First-principles data

Q: What does MACE-MPA-0 (machine-learned potential) give for In3GaP3Sb (R3m) (on the lattice of In3GaAs3Sb)?
A: The lowest optical phonon at the zone centre (negative if imaginary) is 41.18 cm⁻¹.

Task: estimate the PET-OMat-S (machine-learned potential) result for RuPSe (P2_1/c) (under biaxial strain of +2.25% in the (001) plane).
Answer: lowest optical phonon at the zone centre (negative if imaginary) 123.9 cm⁻¹

Task: estimate the rVV10 result for RuSeF (P3m1) (same cell size and shape as RuSF).
Answer: lowest optical phonon at the zone centre (negative if imaginary) 208.1 cm⁻¹

Q: What does DFT-PBEsol give for SrGa4O7 (C2/c) (ε_[001] = -0.8%, uniaxial)?
A: The lowest optical phonon at the zone centre (negative if imaginary) is 70.40 cm⁻¹.

Q: What does MEAM (force field) give for L11 PtCu (under biaxial strain of +3% in the (11-20) plane)?
A: The lowest optical phonon at the zone centre (negative if imaginary) is 83.25 cm⁻¹.

Q: What does r2SCAN+D3(BJ)-ATM give for Cs2AgBiCl6 double perovskite (Fm-3m) (under biaxial strain of -1.6% in the (001) plane)?
A: The lowest optical phonon at the zone centre (negative if imaginary) is -28.63 cm⁻¹, the mean electronic relative permittivity is 3.893, the long-wavelength refractive index (mean over directions) is 1.973 and the birefringence (extraordinary less ordinary index) is -0.036.

Task: estimate the CHGNet 0.3.0+D3(BJ) (machine-learned potential) result for CuGaI4 (I-4) (under 1 GPa).
Answer: lowest optical phonon at the zone centre (negative if imaginary) 30.82 cm⁻¹

Task: estimate the MACE-MPA-0 (machine-learned potential) result for Hf2SnGeO8 (Cmmm).
Answer: lowest optical phonon at the zone centre (negative if imaginary) 86.42 cm⁻¹

Q: What does r2SCAN+D3(BJ) give for Zr2SiAsTe2 (P-4m2)?
A: The lowest optical phonon at the zone centre (negative if imaginary) is 67.98 cm⁻¹.

Q: What does BLYP give for KTl2AlF6 (Fm-3m)?
A: The lowest optical phonon at the zone centre (negative if imaginary) is -48.18 cm⁻¹.

Q: What does DFT (r2SCAN) give for MgCd2S3 (P-3m1) (under biaxial strain of -0.5% in the (0001) plane)?
A: The lowest optical phonon at the zone centre (negative if imaginary) is 78.73 cm⁻¹, the mean lattice thermal conductivity at 300 K is 2.399 W/(m K), the lattice thermal conductivity across the c axis at 300 K is 2.492 W/(m K), the lattice thermal conductivity along the c axis at 300 K is 2.213 W/(m K) and the mean lattice thermal conductivity at 300 K with a single isotope of each element is 2.411 W/(m K).

Task: estimate the hybrid DFT (HSE06) result for BaAg2Sn2 (I4/mmm) (+0.75% biaxial strain in the (100) plane).
Answer: lowest optical phonon at the zone centre (negative if imaginary) 25.14 cm⁻¹

Q: What does hybrid DFT (HSE06) give for Y2S3 (C2/m) (same cell size and shape as Sc2S3)?
A: The lowest optical phonon at the zone centre (negative if imaginary) is 102.6 cm⁻¹.

Q: What does DFT (r2SCAN) give for CaPb2Te3 (Immm)?
A: The lowest optical phonon at the zone centre (negative if imaginary) is 39.16 cm⁻¹, the mean lattice thermal conductivity at 300 K is 1.095 W/(m K) and the mean lattice thermal conductivity at 300 K with a single isotope of each element is 1.101 W/(m K).

Task: estimate the PET-OMat-S (machine-learned potential) result for Cd2HgZnS4 (Cm).
Answer: lowest optical phonon at the zone centre (negative if imaginary) 30.64 cm⁻¹

Q: What does DFT (r2SCAN) give for Mg2Hg2S3Se (R3m) (on the lattice of Mg2Cd2S3Se)?
A: The lowest optical phonon at the zone centre (negative if imaginary) is 19.29 cm⁻¹.